DFT results

Q: What does PET-OMat-S (machine-learned potential) give for As5 B2 Ga2 In1 (R3m)?
A: The elastic stiffness constant C44 is 37.44 GPa, the Poisson's ratio (Voigt–Reuss–Hill average) is 0.264, the hardness (Vickers, empirical estimate) is 5.983 GPa, the longitudinal sound speed in the polycrystalline material is 4.867 km/s, the speed of sound (shear waves, polycrystal) is 2.758 km/s and the Debye temperature from elastic constants is 332.3 K.

Task: estimate the SevenNet-0 (machine-learned potential) result for Cd1 Hg5 S4 Te2 (P3m1).
Answer: elastic stiffness constant C44 8.61 GPa, Poisson's ratio (Voigt–Reuss–Hill average) 0.390, longitudinal sound speed in the polycrystalline material 2.776 km/s, speed of sound (shear waves, polycrystal) 1.180 km/s and Debye temperature from elastic constants 127.9 K

Q: What does PET-OMat-S (machine-learned potential) give for Ba1 Pd1 Si1 Zn2 (I4mm)?
A: The elastic stiffness constant C44 is 27.69 GPa, the Poisson's ratio (Voigt–Reuss–Hill average) is 0.334, the longitudinal sound speed in the polycrystalline material is 3.837 km/s, the speed of sound (shear waves, polycrystal) is 1.918 km/s and the Debye temperature from elastic constants is 231.1 K.

Q: What does EAM (force field) give for Ni1 Ti1 Zr2 (P4/mmm)?
A: The elastic stiffness constant C44 is 73.82 GPa, the Poisson's ratio (Voigt–Reuss–Hill average) is 0.337, the longitudinal sound speed in the polycrystalline material is 5.083 km/s, the speed of sound (shear waves, polycrystal) is 2.518 km/s and the Debye temperature from elastic constants is 321.5 K.

Q: What does EAM (force field) give for Co3 Pt1 (Fmmm)?
A: The elastic stiffness constant C44 is 89.54 GPa, the Poisson's ratio (Voigt–Reuss–Hill average) is 0.373, the longitudinal sound speed in the polycrystalline material is 4.536 km/s, the speed of sound (shear waves, polycrystal) is 2.041 km/s and the Debye temperature from elastic constants is 300.4 K.

Q: What does MACE-MPA-0 (machine-learned potential) give for Ac1 Ag1 O6 S1 (P312)?
A: The elastic stiffness constant C44 is 38.39 GPa, the Poisson's ratio (Voigt–Reuss–Hill average) is 0.378, the longitudinal sound speed in the polycrystalline material is 4.674 km/s, the speed of sound (shear waves, polycrystal) is 2.068 km/s and the Debye temperature from elastic constants is 290.9 K.

Task: estimate the MACE-MPA-0 (machine-learned potential) result for Co1 Fe3 Mo2 (P63/mmc).
Answer: elastic stiffness constant C44 78.47 GPa, Poisson's ratio (Voigt–Reuss–Hill average) 0.301, longitudinal sound speed in the polycrystalline material 5.866 km/s, speed of sound (shear waves, polycrystal) 3.132 km/s and Debye temperature from elastic constants 451.9 K

Task: estimate the PET-MAD-S 1.6 (machine-learned potential) result for As2 Cu3 K2 Rb1 (R-3m).
Answer: elastic stiffness constant C44 18.94 GPa, Poisson's ratio (Voigt–Reuss–Hill average) 0.281, longitudinal sound speed in the polycrystalline material 3.354 km/s, speed of sound (shear waves, polycrystal) 1.850 km/s and Debye temperature from elastic constants 209.7 K